crystal & symmetry & theory & result \\
\hline
LaNi$_2$Sn$_2$ intermetallic & P4/nmm & r2SCAN meta-GGA & N(E$_F$) with SOC 0.63 per eV per atom \\
W$_4$Fe$_3$ intermetallic & P6/mmm & r2SCAN meta-GGA & N(E$_F$) with SOC 0.65 per eV per atom; E$_{coh}$ with spin-orbit coupling 6.15 eV/atom \\
BiAm3O3 & C2/m & r2SCAN meta-GGA & N(E$_F$) with SOC 0.76 per eV per atom \\
Y$_4$RhIr$_2$ intermetallic & R-3m & r2SCAN meta-GGA & N(E$_F$) with SOC 0.44 per eV per atom; E$_{coh}$ with spin-orbit coupling 5.76 eV/atom \\
Ca$_2$LaNi$_6$Pt$_3$ intermetallic & R-3m & r2SCAN meta-GGA & N(E$_F$) with SOC 0.58 per eV per atom; E$_{coh}$ with spin-orbit coupling 4.69 eV/atom \\
nickel tin sulfide Ni$_5$SnS$_2$ & I4/mmm & r2SCAN+rVV10 & N(E$_F$) with SOC 0.41 per eV per atom \\
lanthanum ruthenium antimonide LaRu$_4$Sb$_{12}$ & Im-3 & r2SCAN meta-GGA & N(E$_F$) with SOC 0.51 per eV per atom \\
ZrRe$_2$ intermetallic & P6$_3$/mmc & r2SCAN meta-GGA & N(E$_F$) with SOC 0.79 per eV per atom \\
La$_4$AuPS$_2$ & P2/m & r2SCAN+rVV10 & N(E$_F$) with SOC 0.67 per eV per atom \\
NiRh$_4$Ir$_5$ intermetallic & P4/mmm & r2SCAN meta-GGA & N(E$_F$) with SOC 1.07 per eV per atom; E$_{coh}$ with spin-orbit coupling 5.77 eV/atom \\
Sc$_3$Au$_2$Sn$_3$ intermetallic & P-62m & r2SCAN meta-GGA & N(E$_F$) with SOC 0.55 per eV per atom \\
VWRhIr intermetallic & I-4m2 & r2SCAN meta-GGA & N(E$_F$) with SOC 0.74 per eV per atom; E$_{coh}$ with spin-orbit coupling 6.33 eV/atom \\